Simulation summary

According to PET-OMAD-S (machine-learned potential), α-NaFeO2-type SrHfN2 has a lowest optical phonon at the zone centre (negative if imaginary) of 97.74 cm⁻¹, a mean linear thermal expansion coefficient at 300 K of 10.03 10⁻⁶/K, a thermal expansion coefficient across the c axis at 300 K of 6.504 10⁻⁶/K, a thermal expansion coefficient along the c axis at 300 K of 17.07 10⁻⁶/K, a mean Grüneisen parameter at 300 K of 1.990 and a heat capacity at constant pressure at 300 K of 83.88 J/(mol K).

According to r2SCAN, Au9In4 with 7/36 substitution of Au atoms by Pd and 8/16 substitution of In atoms by Al (remark: it fails the test of stability) has a volume change on forming from the elements of -4.23 %, a heat of formation of -0.334 eV/atom and an energy above competing phases of 0.026 eV/atom.

At the r²SCAN+rVV10 level, HfP2S6 in R3 shows an isochoric heat capacity (50 K) of 45.0 J/(mol K), an isochoric heat capacity (100 K) of 100.8 J/(mol K), an isochoric heat capacity (200 K) of 161.1 J/(mol K), an isochoric heat capacity (298 K) of 189.0 J/(mol K), an isochoric heat capacity (600 K) of 214.2 J/(mol K) and an isochoric heat capacity (1000 K) of 220.5 J/(mol K).

According to r2SCAN, Ca2Mg6Zn3 in P-62m has an energy above hull of 107 meV/atom, a cohesive energy of 1.76 eV/atom, a states at Fermi level of 0.60 per eV per atom, an unenhanced Sommerfeld coefficient of 15.6 mJ/(mol K²) and a density of 2.64 g/cm³.

According to r²SCAN+rVV10, melt-quenched amorphous aluminum yttrium oxide (Y/(Al+Y) = 0.21) (remark: a learned potential made the glass) has a vibrational entropy at 300 K of 1.79 k_B per atom and a zero-point energy of 84.7 meV/atom.

According to r2SCAN, La3Pt4Ge2 in C2/m has an energy above hull of 30 meV/atom, a cohesive energy of 5.86 eV/atom, a states at Fermi level of 0.57 per eV per atom, an unenhanced Sommerfeld coefficient of 12.15 mJ/(mol K²), a density of 10.82 g/cm³ and a formation energy with spin-orbit coupling of -1.140 eV/atom.

At the PBEsol+DMFT level, Fe3B2 in P4/mbm shows an electronic heat capacity coefficient γ of 82.55 mJ/(mol K²).

At the r2SCAN level, La3MnPt8 in R3m shows an energy above hull of 68 meV/atom, a cohesive energy of 6.05 eV/atom, a states at Fermi level of 0.46 per eV per atom, an unenhanced Sommerfeld coefficient of 13.0 mJ/(mol K²), a density of 14.54 g/cm³ and a formation energy with spin-orbit coupling of -0.981 eV/atom.

At the r2SCAN level, Zr5GaSn3 in P6_3/mcm shows an isochoric heat capacity (50 K) of 68.4 J/(mol K), an isochoric heat capacity (100 K) of 153.0 J/(mol K), an isochoric heat capacity (200 K) of 202.5 J/(mol K), an isochoric heat capacity (298 K) of 214.2 J/(mol K), an isochoric heat capacity (600 K) of 221.4 J/(mol K) and an isochoric heat capacity (1000 K) of 223.2 J/(mol K).

According to PBEsol+DMFT, CoPdNi in C2/m has an electronic heat capacity coefficient γ of 87.78 mJ/(mol K²).

According to r²SCAN+rVV10, ordered Mg0.25Cd0.75S in P-43m has a vibrational entropy (50 K) of 10.8 J/(mol K), a vibrational entropy (100 K) of 25.4 J/(mol K), a vibrational entropy (200 K) of 49.6 J/(mol K), a vibrational entropy (298 K) of 67.0 J/(mol K), a vibrational entropy (600 K) of 100.2 J/(mol K) and a vibrational entropy (1000 K) of 125.2 J/(mol K).

According to r2SCAN, Au2Pb has a volume change on forming from the elements of -2.11 %, a heat of formation of -17.88 kJ/mol, an energy above competing phases of -6.0 kJ/mol, a Young's modulus of 58.3 GPa, a bulk modulus of 93 GPa and a shear modulus of 21 GPa.

According to PBEsol+DMFT, SrRh2As2 in I4/mmm has an electronic heat capacity coefficient γ of 8.330 mJ/(mol K²).

At the r2SCAN level, Cu2O3 in R-3c shows an isochoric heat capacity (50 K) of 6.5 J/(mol K), an isochoric heat capacity (100 K) of 29.5 J/(mol K), an isochoric heat capacity (200 K) of 73.0 J/(mol K), an isochoric heat capacity (298 K) of 95.5 J/(mol K), an isochoric heat capacity (600 K) of 116.0 J/(mol K) and an isochoric heat capacity (1000 K) of 121.5 J/(mol K).

According to r²SCAN+U+rVV10, BaAgMnCl6 in P-31c has an energy above hull of 90 meV/atom, a states at Fermi level of 0.21 per eV per atom, an unenhanced Sommerfeld coefficient of 4.50 mJ/(mol K²) and a density of 3.68 g/cm³.

According to r2SCAN, C14 CaMg2 has an energy above hull of 0.0 meV/atom, a cohesive energy of 1.97 eV/atom, a states at Fermi level of 0.57 per eV per atom, an unenhanced Sommerfeld coefficient of 3.99 mJ/(mol K²) and a density of 1.74 g/cm³.